Crystal, Space group, Theory, Remark, Result
Li2PbO3, C2/c, r2SCAN, -, conventional cell volume 256.1 Å³; number of formula units Z 4
orthorhombic HfTi₃O₈, Immm, PBEsol, -, unit cell volume 260.6 Å³; number of formula units Z 2; volume per atom 10.86 Å³
Sr2Pt5Zn5, Amm2, PBEsol, -, conventional cell volume (24 atoms) 429.5 Å³
tetragonal Ge₅C, I4̄m2, PBE, -, cell volume 237.8 Å³; number of atoms in the cell 12
monoclinic CsLiMgTe₂, C2/m, MACE-MPA-0 (machine-learned potential), -, volume of the conventional unit cell 716.5 Å³; number of atoms in the cell 20; volume per atom 35.82 Å³
tetragonal barium titanium oxide, -, PBEsol, -, cell volume 63.39 Å³; number of formula units Z 1; volume per atom 12.68 Å³
Mg2HgZnSe4, Pmm2, r2SCAN, -, unit-cell volume (8 atoms) 208.7 Å³
monoclinic Nb₂Ta, C2/m, HSE06, -, unit cell volume 107.6 Å³; number of formula units Z 2
monoclinic Ag₅CuAu, P2/m, PET-OMat-S (machine-learned potential), -, cell volume (14 atoms) 237.9 Å³; volume per atom 16.99 Å³
orthorhombic lanthanum(III) oxide, Pnma, SevenNet-0+D3(BJ) (machine-learned potential), -, unit cell volume (20 atoms) 310.7 Å³
orthorhombic Mg₂ZrO₄, Pbam, rigid-ion Morse (force field), -, unit cell volume 162.6 Å³; number of atoms in the cell 14; volume per atom 11.61 Å³
cubic niobium monoboride, Fm3̄m, PET-OMat-S (machine-learned potential), -, cell volume V 98.92 Å³; number of formula units Z 4
UHf2ZrN4, P-3m1, r2SCAN, -, unit cell volume 99.76 Å³; number of atoms in the cell 8
orthorhombic YAuOS, Cmme, r2SCAN, -, volume of the conventional unit cell 282.3 Å³; number of formula units Z 4; volume per atom 17.64 Å³
triclinic Ni₆Ir₂Ga, P1̄, r2SCAN, -, volume of the conventional unit cell (18 atoms) 212.2 Å³
cubic Rh₂SnPb₃, Pn3̄m, HSE06, -, cell volume (Z = 2) 276.9 Å³
tetragonal Ca₂Cu₄SiAs₃, P4̄m2, MACE-MPA-0 (machine-learned potential), -, unit cell volume (Z = 1) 175.9 Å³
cubic Lu₃NbOs₄, Im3̄m, r²SCAN+rVV10, -, conventional cell volume 277.9 Å³; number of atoms in the cell 16; volume per atom 17.37 Å³
tetragonal Sc₄Mg₃Fe, P4/mmm, r2SCAN, -, unit cell volume (8 atoms) 173.8 Å³
monoclinic Pd₄Te₃Se₂, C2/m, r2SCAN, -, unit cell volume (Z = 2) 387.7 Å³; volume per atom 21.54 Å³
orthorhombic WCoGe, Pnma, PET-OMat-S (machine-learned potential), -, volume of the conventional unit cell (12 atoms) 161.4 Å³
cubic Cu₂PdSn, F4̄3m, r2SCAN, -, volume of the unit cell 237.8 Å³; number of atoms in the cell 16; volume per atom 14.86 Å³
tetragonal H₄Pb₂CuO₄I₂, P4mm, r2SCAN, -, volume of the conventional unit cell 228.7 Å³; number of atoms in the cell 13; volume per atom 17.59 Å³
monoclinic AuGaOS, P2₁/c, MACE-MPA-0+D3(BJ) (machine-learned potential), -, cell volume V (16 atoms) 282.2 Å³
CaMn2As2, P-3m1, r2SCAN, not the ground state; doubtful, unit cell volume 112.2 Å³; number of formula units Z 1; volume per atom 22.44 Å³
trigonal Mg₂CdZnO₄, P3m1, PBEsol, -, unit-cell volume 103.2 Å³; number of formula units Z 1; volume per atom 12.90 Å³
trigonal Y₂ScS₃, P3̄m1, r²SCAN+rVV10, -, unit cell volume 118.7 Å³; number of atoms in the cell 6
monoclinic KLiBe₂H₆, C2, r2SCAN, -, cell volume 218.6 Å³; number of formula units Z 2
monoclinic zinc hexafluorostannate, Pm, SevenNet-0+D3(BJ) (machine-learned potential), -, volume of the conventional unit cell 104.9 Å³; number of formula units Z 1
rhombohedral CsNdCuTe₃, R3m, optB86b-vdW, -, "cell volume V (hexagonal axes, Z = 3) 630.0 Å³"
La2PdZn, Amm2, LDA, -, cell volume V 195.6 Å³; number of atoms in the cell 8; volume per atom 24.45 Å³
tetragonal CsPtSn₄, I4/mcm, r2SCAN, -, unit-cell volume (24 atoms) 783.4 Å³